Simulation summary

Nb3Si5C8 (P3m1), at 6 GPa by HSE06 => electronic density of states near the Fermi level (within about 0.4 eV) 0.250 states/eV per atom
tetragonal Hf₃Te₂ (I4/mmm, No. 139), vanadium substitutional on hafnium (10-fold site), 1 in every 15 substituted by BEEF-vdW => electronic density of states near the Fermi level (within about 0.4 eV) 0.614 states/eV per atom